RbNa2SbCl6 [R3]
functional: r²SCAN+SOC
energy separation of the spin-split valence bands: 11 meV
spin-orbit-induced spin splitting in the conduction band: 22 meV
spin-splitting parameter α of the conduction band: 0.20 eV Å

C6H4O2NI [P2_1]
functional: r²SCAN+SOC
energy separation of the spin-split valence bands: 88 meV
valence-band spin-splitting constant: 0.45 eV Å
spin-orbit-induced spin splitting in the conduction band: 0.00 meV
spin-splitting parameter α of the conduction band: 0.06 eV Å

beta-magnesium sulfate
functional: r²SCAN+SOC
energy separation of the spin-split valence bands: 0.00 meV
valence-band spin-splitting constant: 0.00 eV Å
spin-orbit-induced spin splitting in the conduction band: 0.00 meV
spin-splitting parameter α of the conduction band: 0.00 eV Å

C22H4F10N4O2 [P-1]
functional: r²SCAN+SOC
energy separation of the spin-split valence bands: 0.00 meV
valence-band spin-splitting constant: 0.00 eV Å
spin-orbit-induced spin splitting in the conduction band: 0.00 meV
spin-splitting parameter α of the conduction band: 0.00 eV Å

Al4BaO8Pb [Imm2]
functional: r²SCAN+SOC
energy separation of the spin-split valence bands: 5 meV
spin-orbit-induced spin splitting in the conduction band: 23 meV
spin-splitting parameter α of the conduction band: 0.11 eV Å

LiSrP [P-6m2]
functional: r²SCAN+SOC
energy separation of the spin-split valence bands: 0.00 meV
spin-orbit-induced spin splitting in the conduction band: 3 meV
spin-splitting parameter α of the conduction band: 0.08 eV Å

Ca7Mg2N6 [C2/m]
functional: r²SCAN+SOC
energy separation of the spin-split valence bands: 0.00 meV
valence-band spin-splitting constant: 0.00 eV Å
spin-orbit-induced spin splitting in the conduction band: 0.00 meV
spin-splitting parameter α of the conduction band: 0.00 eV Å

KNaHfS3 [C2/m]
functional: r²SCAN+SOC
energy separation of the spin-split valence bands: 0.00 meV
valence-band spin-splitting constant: 0.00 eV Å
spin-orbit-induced spin splitting in the conduction band: 0.00 meV
spin-splitting parameter α of the conduction band: 0.00 eV Å